Ba₃Sn₂O₇ in Cmmm by r2SCAN+rVV10 shifted to the HSE06 gap -> n_∞ 1.98, ion-clamped dielectric constant 3.91, n(589 nm) 2.02, optical anisotropy Δn in the long-wavelength limit 0.008, optical anisotropy Δn (589 nm) 0.009, Abbe number 33
Cs₃Sb₂(NO₃)₃F₆ in C2/c by r2SCAN shifted to the HSE06 gap -> n_∞ 1.62, ion-clamped dielectric constant 2.64, n(589 nm) 1.65, optical anisotropy Δn in the long-wavelength limit 0.064, optical anisotropy Δn (589 nm) 0.074, Abbe number 32
TlRhF₅ in C2/c by r2SCAN shifted to the HSE06 gap -> n_∞ 2.01, ion-clamped dielectric constant 4.04, n(589 nm) 2.08, optical anisotropy Δn in the long-wavelength limit 0.125, optical anisotropy Δn (589 nm) 0.103, absorption threshold for vertical transitions at α = 1 μm⁻¹ 1.75 eV
Tm(OH)2Br in P21/m by r2SCAN+rVV10 shifted to the HSE06 gap -> n_∞ 1.89, ion-clamped dielectric constant 3.56, n(589 nm) 1.92, optical anisotropy Δn in the long-wavelength limit 0.097, optical anisotropy Δn (589 nm) 0.102, Abbe number 44
SrCeVO4 in I4mm by r2SCAN+U shifted to the HSE06 gap -> n_∞ 2.10, ion-clamped dielectric constant 4.41, n(589 nm) 2.16, optical anisotropy Δn in the long-wavelength limit 0.033, optical anisotropy Δn (589 nm) 0.055, absorption threshold for vertical transitions at α = 1 μm⁻¹ 2.96 eV
C13H24N2O in P2/c by r2SCAN+rVV10 shifted to the HSE06 gap -> n_∞ 1.62, ion-clamped dielectric constant 2.62, n(589 nm) 1.63, optical anisotropy Δn in the long-wavelength limit 0.074, optical anisotropy Δn (589 nm) 0.079, Abbe number 62
C₄H₁₄I₆N₂Pb in P2₁/c by r2SCAN+rVV10 shifted to the HSE06 gap -> n_∞ 2.05, ion-clamped dielectric constant 4.20, n(589 nm) 2.18, optical anisotropy Δn in the long-wavelength limit 0.117, optical anisotropy Δn (589 nm) 0.131, Abbe number 9.3
LiBaTaS₄ in P2₁/m by r2SCAN+rVV10 shifted to the HSE06 gap -> n_∞ 2.30, ion-clamped dielectric constant 5.31, n(589 nm) 2.45, optical anisotropy Δn in the long-wavelength limit 0.096, optical anisotropy Δn (589 nm) 0.125, Abbe number 12